crystal & space group & lab value & theory & remark & directionally averaged linear coefficient of thermal expansion (CTE) at 300 K [×10⁻⁶ K⁻¹] & mode-averaged Grüneisen parameter at T = 300 K & heat capacity at 300 K under constant pressure [J/(mol K)] & entropy at 298.15 K [J/(mol K)] \\
\hline
Rb (rubidium) & Im-3m & linear thermal expansion coefficient 90 10⁻⁶/K (body-centered cubic), Grüneisen parameter 1.1 (bcc, 293 K), heat capacity 31.06 J/(mol K) (bcc, 298 K), standard entropy 76.8 J/(mol K) (bcc, 298 K) & PBEsol & doubtful & 68.09 & 1.229 & 27.45 & 74.38 \\